Simulation summary

Task: estimate the r2SCAN+rVV10 result for orthorhombic GaRu3As2 (space group No. 62).
Answer: conventional cell volume 352.6 Å³ and number of formula units Z 4

Task: estimate the r2SCAN+D3(BJ) result for AtCl3 (space group Cmc21).
Answer: conventional cell volume (16 atoms) 506.1 Å³

Q: What does DFT-r2SCAN give for tetragonal CuEu2H6 (space group No. 139)?
A: The conventional cell volume (Z = 2) is 182.7 Å³.

Q: What does r2SCAN+D3(BJ) give for tetragonal Nb5BaO8 (space group No. 83)?
A: The conventional cell volume is 178.8 Å³ and the number of atoms in the cell is 14.

Q: What does DFT-r2SCAN give for tetragonal SnRb (space group No. 134)?
A: The conventional cell volume (Z = 8) is 886.6 Å³.

Task: estimate the r2SCANh result for monoclinic Sn2Zn2AsP3 (space group No. 5).
Answer: conventional cell volume 370.4 Å³ and number of formula units Z 2

Q: What does PET-OMat-S (machine-learned potential) give for Hf2TiW3C2 (space group P3m1)?
A: The conventional cell volume (Z = 1) is 120.4 Å³.

Q: What does DFT-r2SCAN give for orthorhombic AlTi3GeSi4 (space group No. 63)?
A: The conventional cell volume is 528.1 Å³ and the number of atoms in the cell is 36.

Q: What does DFT-r2SCAN give for hexagonal NbAl3O6 (space group No. 194)?
A: The conventional cell volume (80 atoms) is 790.4 Å³.

Task: estimate the DFT-PBE result for cubic Li4AgNa3Se4 (space group No. 215).
Answer: conventional cell volume 265.7 Å³, number of atoms in the cell 12 and volume per atom 22.14 Å³

Task: estimate the DFT-PBEsol result for orthorhombic Cu3BiS3 (space group No. 19) (remark: it relaxed far from the starting structure).
Answer: conventional cell volume (Z = 4) 492.5 Å³ and volume per atom 17.59 Å³

Task: estimate the BEEF-vdW result for orthorhombic ZnErCsSe3 (space group No. 63).
Answer: conventional cell volume 751.9 Å³ and number of atoms in the cell 24